Ba4SbSe2Br [#139] by r2SCAN+rVV10 → mean electron mass 0.38 electron masses
CdZn3SeTe3 [#25] by r2SCAN → mean electron mass 0.11 electron masses